{"formula": "orthorhombic VCu₇Ru", "sg": "Imm2", "xc": "r²SCAN+D3(BJ)-ATM", "remark": "doubtful: it includes the strain energy of another functional's geometry", "alloy formation enthalpy from the I4/mmm parent compounds VRu₈ and VCu₈ [meV/atom]": 18.14}